Simulation summary

* CuNiAsS2 [Cmc21]: r²SCAN 3d-projected local density of states at the Fermi level per eV per copper atom 0.31, 3d-projected local density of states at the Fermi level per eV per nickel atom 0.58, 4s-projected local density of states at the Fermi level per eV per arsenic atom 0.083, 4p-projected local density of states at the Fermi level per eV per arsenic atom 0.16, 3p-projected local density of states at the Fermi level per eV per sulfur atom 0.38
* CaIr2GaGe [P4/nmm]: r²SCAN 3d-projected local density of states at the Fermi level per eV per calcium atom 0.25, 5d-projected local density of states at the Fermi level per eV per iridium atom 0.33, 4s-projected local density of states at the Fermi level per eV per gallium atom 0.059, 4p-projected local density of states at the Fermi level per eV per gallium atom 0.32, 4s-projected local density of states at the Fermi level per eV per germanium atom 0.055, 4p-projected local density of states at the Fermi level per eV per germanium atom 0.20
* TiMn2C [P4/nmm]: r²SCAN 3d-projected local density of states at the Fermi level per eV per titanium atom 0.43, 3d-projected local density of states at the Fermi level per eV per manganese atom 0.43, 2p-projected local density of states at the Fermi level per eV per carbon atom 0.084
* Ti2MoRh9 [P4/mmm]: r²SCAN 3d-projected local density of states at the Fermi level per eV per titanium atom 0.34, 4d-projected local density of states at the Fermi level per eV per molybdenum atom 0.46, 4d-projected local density of states at the Fermi level per eV per rhodium atom 0.51
* Ti8RhCu3 [P4/mmm]: r²SCAN 3d-projected local density of states at the Fermi level per eV per titanium atom 0.40, 4d-projected local density of states at the Fermi level per eV per rhodium atom 0.18, 3d-projected local density of states at the Fermi level per eV per copper atom 0.062
* Mg2Au3Al [Cmmm]: r²SCAN 5d-projected local density of states at the Fermi level per eV per gold atom 0.055, 3p-projected local density of states at the Fermi level per eV per aluminum atom 0.30
* La2PTe [R-3m]: r²SCAN+rVV10 5d-projected local density of states at the Fermi level per eV per lanthanum atom 0.68, 4f-projected local density of states at the Fermi level per eV per lanthanum atom 0.095, 3p-projected local density of states at the Fermi level per eV per phosphorus atom 0.060, 5s-projected local density of states at the Fermi level per eV per tellurium atom 0.002, 5p-projected local density of states at the Fermi level per eV per tellurium atom 0.077
* MnPd5Cu6 [Immm]: r²SCAN 3d-projected local density of states at the Fermi level per eV per manganese atom 0.14, 4d-projected local density of states at the Fermi level per eV per palladium atom 0.21, 3d-projected local density of states at the Fermi level per eV per copper atom 0.12
* Cr2Ni3B6 [Amm2]: r²SCAN 3d-projected local density of states at the Fermi level per eV per chromium atom 1.22, 3d-projected local density of states at the Fermi level per eV per nickel atom 0.55, 2p-projected local density of states at the Fermi level per eV per boron atom 0.14
* LaNi2GaSb [P4/nmm]: r²SCAN 5p-projected local density of states at the Fermi level per eV per antimony atom 0.28
* ScGa2Sn [P4/mmm]: r²SCAN 3d-projected local density of states at the Fermi level per eV per scandium atom 0.60, 4s-projected local density of states at the Fermi level per eV per gallium atom 0.14, 4p-projected local density of states at the Fermi level per eV per gallium atom 0.28, 5s-projected local density of states at the Fermi level per eV per tin atom 0.062, 5p-projected local density of states at the Fermi level per eV per tin atom 0.30
* La2Zn15Ga2 [R-3m]: r²SCAN 5d-projected local density of states at the Fermi level per eV per lanthanum atom 0.51, 4f-projected local density of states at the Fermi level per eV per lanthanum atom 0.11, 3d-projected local density of states at the Fermi level per eV per zinc atom 0.005, 4s-projected local density of states at the Fermi level per eV per gallium atom 0.038, 4p-projected local density of states at the Fermi level per eV per gallium atom 0.18